Calculated properties

[TM] sodium bismuth sulfide (space group R3m): unit cell volume (hexagonal axes, 12 atoms) = 285.1 Å³
[HSE12s] Ni2 Ru1 W1 (space group I4̄m2): conventional cell volume = 98.44 Å³, number of formula units Z = 2
[r²SCAN] B1 Ca1 I1 N2 Sr1 (space group R3m): conventional cell volume (hexagonal axes) = 391.7 Å³, number of formula units Z = 3
[GGA-PBEsol] Ir1 Mg6 (space group Cmcm): unit cell volume (28 atoms) = 562.8 Å³, volume per atom = 20.10 Å³